Computed values

Formula; Space group; Case; Functional; Result
Y8CAs3Se4; R-3m; -; r²SCAN; "imaginary part of the interband dielectric function at 3 eV 5.6; imaginary part of the interband dielectric function at 5 eV 8.2"
Cs2PbI2Br2; I4/mmm; -; HSE06; "calculated smallest direct band-gap energy E_g,dir 2.67 eV; calculated energy gap including spin-orbit interaction 1.79 eV; calculated minimum direct band gap with spin-orbit coupling 1.79 eV"
SrReO4; Cmcm; -; r²SCAN; "shear elastic modulus 66 GPa; E-modulus 166 GPa"
KInO2; P63/mmc; (11-20) in-plane biaxial strain of +2%, no out-of-plane cell relaxation; N12; calculated E_g 2.21 eV
YAG (Y3Al5O12); Ia-3d; -; an estimate of Ce³⁺'s light (r2SCAN+U ΔSCF and a learned potential's force constants, scaled to measurement); estimated Ce³⁺ 5d–4f photoluminescence (PL) energy 2.41 eV
HgSc(CO3)2; P-1; -; r²SCAN; "shear elastic modulus 33.4 GPa; E-modulus 87.8 GPa; Poisson ratio 0.32; volumetric mass density 4.94 g/cm^3; bulk modulus under hydrostatic loading 68.0 GPa; elastic anisotropy index Aᵁ 2.6"
ordered Ta0.5Nb0.5Co2; P63mc; moments aligned ferromagnetically; WC; "density of states N(E) averaged over approximately E_F ± 0.4 eV 1.444 states/eV per atom; spin polarization P close to the Fermi level -2.84 %; maximum local spin moment 0.190 μ_B"
Ba2ZnBi2; Ibam; interstitial Ba, in the growth that favours it most; r2SCAN+rVV10 with HSE06 band edges; "formation energy E_f of the defect with charge +2 for a Fermi level at the top of the valence band 2.34 eV; formation energy E_f of the defect with charge +1 for a Fermi level at the top of the valence band 2.81 eV; formation energy E_f of the defect with charge 0 for a Fermi level at the top of the valence band 3.34 eV"